First-principles data

(20-21) Co2Hf surface [P6_3/mmc, #194] / r2SCAN / surface energy σ 2.5 J/m2
CuF6FeNi [P4_2nm, #102] / r2SCAN+U / E above hull 29 meV/atom / ρ_calc 4.70 g/cc